crystal  symmetry  theory  conventional cell volume (8 atoms) [Å³]
tetragonal Mn2AlSi  I4/mmm  r²SCAN  103.0